Calculated properties

Formula & Symmetry & Method & Result \\
\hline
Gd2Zr2O7 & Fd-3m & HSE06 & conventional cell volume (88 atoms) 1177 Å³ \\
TaWP2I2 & P-6m2 & rev-vdW-DF2 & unit cell volume 127.7 Å³; number of formula units Z 1 \\
monoclinic Hf$_{2}$ON$_{2}$ & C2/c & r²SCAN & unit-cell volume 250.0 Å³; number of formula units Z 4; volume per atom 12.50 Å³ \\
SmCo3B2 & P6/mmm & PET-OMat-S (machine-learned potential) & unit-cell volume (Z = 1) 66.80 Å³; volume per atom 11.13 Å³ \\
tetragonal Y$_{2}$Cu$_{4}$Bi$_{5}$ & I4/mmm & r²SCAN+rVV10 & unit-cell volume (Z = 2) 505.6 Å³ \\
orthorhombic Ni$_{6}$AlB$_{2}$ & Immm & r²SCAN & cell volume (36 atoms) 343.4 Å³ \\
monoclinic Y$_{4}$SeS$_{3}$Te$_{2}$ & C2 & r²SCAN & volume of the unit cell (20 atoms) 615.5 Å³ \\
AuAl & Cmmm & LDA & conventional cell volume (Z = 2) 64.55 Å³ \\
tetragonal Y$_{8}$InSe$_{4}$ & I4/m & r²SCAN & unit cell volume (26 atoms) 715.3 Å³ \\
monoclinic SnTe$_{2}$ & P2$_{1}$/c & rev-vdW-DF2 & unit-cell volume 424.6 Å³; number of atoms in the cell 12 \\
tetragonal KICl$_{4}$ & I4/mcm & r²SCAN+rVV10 & unit cell volume (24 atoms) 736.1 Å³ \\
1T-NbTe2 & P-3m1 & vdW-DF-cx & unit cell volume 78.75 Å³; number of formula units Z 1 \\